First-principles data

YSc<sub>2</sub>Ni (Pnma)
functional: r²SCAN
shear elastic modulus: 25.8 GPa
modulus of elasticity: 68.3 GPa
Poisson coefficient: 0.32
theoretical density: 4.37 g/cm3
bulk modulus: 63.3 GPa
universal anisotropy index (5G_V/G<sub>R</sub> + K<sub>V</sub>/K<sub>R</sub> − 6): 0.16

Mn<sub>4</sub>Ir<sub>7</sub>Ge<sub>6</sub> (Im-3m)
functional: r²SCAN
shear elastic modulus: 86.0 GPa
modulus of elasticity: 225 GPa
Poisson coefficient: 0.31
theoretical density: 12.8 g/cm3
bulk modulus: 193 GPa
universal anisotropy index (5G_V/G<sub>R</sub> + K<sub>V</sub>/K<sub>R</sub> − 6): 0.19